DFT results

* VCuOF4 [#14]: PBE+U cell volume (28 atoms) 350.6 Å³
* MgGeO3 ilmenite: r2SCAN cell volume (hexagonal axes, Z = 6) 290.7 Å³
* lithium aluminum telluride (LiAlTe2) [#146]: r2SCAN+rVV10 cell volume (hexagonal axes) 1267 Å³, number of formula units Z 9, volume per atom 35.19 Å³
* barium hafnium tantalum oxide (Ba2HfTaO6) [#123]: PBE cell volume (Z = 1) 145.1 Å³, volume per atom 14.51 Å³
* HfPtSn [F-43m]: BEEF-vdW cell volume (Z = 4) 262.4 Å³, volume per atom 21.87 Å³
* W-Mo-Fe compound W3MoFe8 [#156]: SevenNet-0 (machine-learned potential) cell volume 145.9 Å³, number of atoms in the cell 12, volume per atom 12.16 Å³
* Zr-Ni compound ZrNi3 [#59]: r2SCAN cell volume 103.6 Å³, number of atoms in the cell 8, volume per atom 12.95 Å³
* NaSbBF7 [#1]: PBE cell volume (Z = 2) 390.2 Å³
* InGa3BBi5 [#160]: r2SCAN+SOC cell volume (hexagonal axes, Z = 3) 941.2 Å³
* Hf-Ti-Fe-Co compound HfTiFeCo [#216]: r2SCAN cell volume (16 atoms) 232.5 Å³
* Sc3AsSe2 [#166]: r2SCAN cell volume (hexagonal axes) 371.7 Å³, number of atoms in the cell 18
* Pd-Au-Bi compound Pd2AuBi [#225]: r2SCAN+SOC cell volume 291.0 Å³, number of formula units Z 4, volume per atom 18.19 Å³